{"formula": "MgZnH3F", "sg": "Amm2", "xc": "PET-MAD-S 1.6 (machine-learned potential)", "unit-cell volume [Å³]": 118.6, "number of atoms in the cell": 12}
{"formula": "GaIn2BP4", "sg": "#6", "xc": "DFT-HSE06", "unit-cell volume (Z = 1) [Å³]": 161.3}
{"formula": "CaY2CrO6", "sg": "R-3", "xc": "DFT-PBEsol", "unit-cell volume (hexagonal axes) [Å³]": 373.5, "number of formula units Z": 3, "volume per atom [Å³]": 12.45}
{"formula": "B2NP", "sg": "#115", "xc": "DFT-PBEsol", "unit-cell volume (Z = 2) [Å³]": 68.22, "volume per atom [Å³]": 8.528}